Formula  Symmetry  Case  Functional  Bayesian error estimate σ for the adsorption energy of hydrogen (BEEF-vdW) [eV]  Standard deviation σ_BEEF of the binding energy of adsorbed CO [eV]  Standard deviation of E_ads(H) − E_ads(CO) over the BEEF-vdW ensemble [eV]
Y-Ni-In compound Y2Ni3In5  Cmc2_1  (010)-oriented surface  the study of adsorption in BEEF-vdW (on RPBE's structures)  0.09  0.11  0.15